Within r²SCAN, AlCoS₃ [Pnma, no. 62] is found to have a shear modulus of 29 GPa and a Young's modulus of 72 GPa.
Ta6Ni8Be15 [Fm-3m] was studied in r²SCAN, where its shear modulus equals 143 GPa and its Young's modulus equals 346 GPa.